DFT results

Within PET-OMat-S (machine-learned potential), InPdSr (space group C2/m, No. 12) is found to have a conventional cell volume (Z = 4) of 318.9 Å³. Within r²SCAN, Cu2S3Si (space group Cmc21, No. 36) is found to have a conventional cell volume (24 atoms) of 418.8 Å³. Within r²SCAN, C6Ta5 (space group Cmmm, No. 65) (remark: doubtful: the cells may differ in a second way, such as a distortion that only some of them made, so their differences needn't come from the stated change) is found to have a conventional cell volume of 265.4 Å³ and a number of formula units Z of 2. α-SeSn (space group Pnma, No. 62) was studied in r2SCAN+rVV10, where its conventional cell volume (Z = 4) equals 217.4 Å³ and its volume per atom equals 27.18 Å³. Within HISS, AlCu4InS6 (space group Cm, No. 8) is found to have a conventional cell volume (24 atoms) of 456.9 Å³. Within HSE, Ca2LiNaSn2Tl2 (space group P-4m2, No. 115) is found to have a conventional cell volume of 215.2 Å³ and a number of formula units Z of 1. Within GGA-PBE, LaOs2Si2 (space group I4/mmm, No. 139) is found to have a conventional cell volume (Z = 2) of 180.4 Å³. Be3NO2Rb (space group Amm2, No. 38) was studied in r2SCAN+rVV10, where its conventional cell volume equals 207.5 Å³ and its number of atoms in the cell equals 14. Within r²SCAN, C2SiV4 (space group P63/mmc, No. 194) is found to have a conventional cell volume (14 atoms) of 155.4 Å³. Within MACE-MPA-0 (machine-learned potential), AlKO6Ti2 (space group C2/c, No. 15) is found to have a conventional cell volume of 613.3 Å³, a number of formula units Z of 4 and a volume per atom of 15.33 Å³. Within r²SCAN, GaLa2Se (space group Cmcm, No. 63) is found to have a conventional cell volume of 459.8 Å³ and a number of formula units Z of 4. Within r2SCAN+U, FrMo3O8 (space group P-3m1, No. 164) is found to have a conventional cell volume of 245.8 Å³ and a number of atoms in the cell of 12. Within r²SCAN, BiGaO4 (space group I41md, No. 109) is found to have a conventional cell volume of 283.9 Å³ and a number of atoms in the cell of 24. Ca2NNa2 (space group R-3m, No. 166) was studied in optB86b-vdW, where its conventional cell volume (hexagonal axes) equals 416.8 Å³ and its number of formula units Z equals 3. Within r²SCAN, Sr4Zn (space group I4/m, No. 87) is found to have a conventional cell volume (Z = 2) of 446.3 Å³. Pb3Bi2S6 (space group Cmcm) was studied in r2SCAN0 (remark: it relaxed far from the starting structure), where its conventional cell volume (Z = 4) equals 1148 Å³ and its volume per atom equals 26.08 Å³.